Simulation summary

Q: What does r²SCAN give for Hf3ZrCo2 (space group Pmc21)?
A: The average volume of hafnium atoms by Bader partitioning is 16.2 Å^3, the average volume of zirconium atoms by Bader partitioning is 16.0 Å^3 and the average volume of cobalt atoms by Bader partitioning is 22.0 Å^3.

Task: estimate the r²SCAN result for Y2Rh5InSi2 (space group P4/mbm).
Answer: average volume of yttrium atoms by Bader partitioning 14.0 Å^3, average volume of rhodium atoms by Bader partitioning 19.7 Å^3, average volume of indium atoms by Bader partitioning 18.0 Å^3 and average volume of silicon atoms by Bader partitioning 11.0 Å^3

Task: estimate the r²SCAN+rVV10 result for C14H9ClN4O2 (space group P21).
Answer: average volume of carbon atoms by Bader partitioning 10.5 Å^3, average volume of hydrogen atoms by Bader partitioning 6.3 Å^3, average volume of oxygen atoms by Bader partitioning 16.1 Å^3, average volume of nitrogen atoms by Bader partitioning 10.9 Å^3 and average volume of chlorine atoms by Bader partitioning 31.0 Å^3

Q: What does r²SCAN+rVV10 give for SrPb2USe6 (space group R3)?
A: The average volume of strontium atoms by Bader partitioning is 19.8 Å^3, the average volume of lead atoms by Bader partitioning is 26.8 Å^3, the average volume of uranium atoms by Bader partitioning is 19.0 Å^3 and the average volume of selenium atoms by Bader partitioning is 36.7 Å^3.

Task: estimate the r²SCAN result for Ag2ZnAl (space group #8).
Answer: average volume of silver atoms by Bader partitioning 18.6 Å^3, average volume of zinc atoms by Bader partitioning 14.4 Å^3 and average volume of aluminum atoms by Bader partitioning 12.0 Å^3

Q: What does r²SCAN give for YbCdSn (space group P-62m)?
A: The average volume of ytterbium atoms by Bader partitioning is 18.8 Å^3, the average volume of cadmium atoms by Bader partitioning is 24.5 Å^3 and the average volume of tin atoms by Bader partitioning is 33.8 Å^3.

Task: estimate the r²SCAN result for Mg16PdAl12 (space group #160).
Answer: average volume of magnesium atoms by Bader partitioning 8.0 Å^3, average volume of palladium atoms by Bader partitioning 29.6 Å^3 and average volume of aluminum atoms by Bader partitioning 33.6 Å^3

Q: What does r²SCAN give for Ta2MoCo (space group #123)?
A: The average volume of tantalum atoms by Bader partitioning is 15.2 Å^3, the average volume of molybdenum atoms by Bader partitioning is 17.2 Å^3 and the average volume of cobalt atoms by Bader partitioning is 15.0 Å^3.

Q: What does r²SCAN give for Ca6Au5Ge (space group Cmmm)?
A: The average volume of calcium atoms by Bader partitioning is 13.8 Å^3, the average volume of gold atoms by Bader partitioning is 33.2 Å^3 and the average volume of germanium atoms by Bader partitioning is 33.8 Å^3.

Q: What does r²SCAN give for Sr6GaRu2O12 (space group #12)?
A: The average volume of strontium atoms by Bader partitioning is 16.4 Å^3, the average volume of gallium atoms by Bader partitioning is 6.7 Å^3, the average volume of ruthenium atoms by Bader partitioning is 9.8 Å^3 and the average volume of oxygen atoms by Bader partitioning is 13.6 Å^3.

Q: What does r²SCAN+rVV10 give for K4Ta2S11 (space group P-1)?
A: The average volume of potassium atoms by Bader partitioning is 20.9 Å^3, the average volume of tantalum atoms by Bader partitioning is 12.0 Å^3 and the average volume of sulfur atoms by Bader partitioning is 29.7 Å^3.

Q: What does r²SCAN give for Ca6Mg2Ir (space group #225)?
A: The average volume of calcium atoms by Bader partitioning is 21.0 Å^3, the average volume of magnesium atoms by Bader partitioning is 63.9 Å^3 and the average volume of iridium atoms by Bader partitioning is 49.0 Å^3.

Task: estimate the r²SCAN result for Fe2CoInN (space group P4/mmm).
Answer: average volume of iron atoms by Bader partitioning 10.9 Å^3, average volume of cobalt atoms by Bader partitioning 11.2 Å^3, average volume of indium atoms by Bader partitioning 16.6 Å^3 and average volume of nitrogen atoms by Bader partitioning 8.6 Å^3

Task: estimate the r²SCAN result for CaMg2Sn2 (space group #139).
Answer: average volume of calcium atoms by Bader partitioning 17.3 Å^3, average volume of magnesium atoms by Bader partitioning 7.9 Å^3 and average volume of tin atoms by Bader partitioning 50.8 Å^3

Task: estimate the r²SCAN result for Ba2InSn6 (space group P-3m1).
Answer: average volume of barium atoms by Bader partitioning 29.0 Å^3, average volume of indium atoms by Bader partitioning 28.4 Å^3 and average volume of tin atoms by Bader partitioning 32.3 Å^3

Task: estimate the r²SCAN+rVV10 result for CsBiSnS3 (space group P21/m).
Answer: average volume of cesium atoms by Bader partitioning 38.2 Å^3, average volume of bismuth atoms by Bader partitioning 21.7 Å^3, average volume of tin atoms by Bader partitioning 24.0 Å^3 and average volume of sulfur atoms by Bader partitioning 33.5 Å^3

Task: estimate the r²SCAN result for RbUTaO6 (space group Imma).
Answer: average volume of rubidium atoms by Bader partitioning 31.3 Å^3, average volume of uranium atoms by Bader partitioning 14.2 Å^3, average volume of tantalum atoms by Bader partitioning 9.0 Å^3 and average volume of oxygen atoms by Bader partitioning 16.5 Å^3

Task: estimate the r²SCAN result for Y3ZrPd12 (space group #123).
Answer: average volume of yttrium atoms by Bader partitioning 13.2 Å^3, average volume of zirconium atoms by Bader partitioning 12.5 Å^3 and average volume of palladium atoms by Bader partitioning 18.1 Å^3

Q: What does r²SCAN give for Nd2Ni2Al (space group Immm)?
A: The average volume of neodymium atoms by Bader partitioning is 21.1 Å^3, the average volume of nickel atoms by Bader partitioning is 20.5 Å^3 and the average volume of aluminum atoms by Bader partitioning is 17.0 Å^3.

Q: What does r²SCAN give for SrSnO3 (space group C2/m)?
A: The average volume of strontium atoms by Bader partitioning is 17.8 Å^3, the average volume of tin atoms by Bader partitioning is 10.7 Å^3 and the average volume of oxygen atoms by Bader partitioning is 15.4 Å^3.

Task: estimate the r²SCAN result for RbAg2Hg2F7 (space group #71).
Answer: average volume of rubidium atoms by Bader partitioning 27.3 Å^3, average volume of silver atoms by Bader partitioning 19.4 Å^3, average volume of mercury atoms by Bader partitioning 17.7 Å^3 and average volume of fluorine atoms by Bader partitioning 15.1 Å^3

Q: What does r²SCAN give for Mg2ZnInGa (space group #11)?
A: The average volume of magnesium atoms by Bader partitioning is 7.8 Å^3, the average volume of zinc atoms by Bader partitioning is 23.1 Å^3, the average volume of indium atoms by Bader partitioning is 37.0 Å^3 and the average volume of gallium atoms by Bader partitioning is 27.3 Å^3.

Task: estimate the r²SCAN result for Ti4Ta2Ge3C3 (space group #15).
Answer: average volume of titanium atoms by Bader partitioning 9.2 Å^3, average volume of tantalum atoms by Bader partitioning 13.3 Å^3, average volume of germanium atoms by Bader partitioning 20.5 Å^3 and average volume of carbon atoms by Bader partitioning 12.4 Å^3

Q: What does r²SCAN give for Ta2NiPd6 (space group #69)?
A: The average volume of tantalum atoms by Bader partitioning is 12.8 Å^3, the average volume of nickel atoms by Bader partitioning is 11.8 Å^3 and the average volume of palladium atoms by Bader partitioning is 16.4 Å^3.

Q: What does r²SCAN give for YZr4Rh5 (space group P4/mmm)?
A: The average volume of yttrium atoms by Bader partitioning is 15.5 Å^3, the average volume of zirconium atoms by Bader partitioning is 13.4 Å^3 and the average volume of rhodium atoms by Bader partitioning is 22.7 Å^3.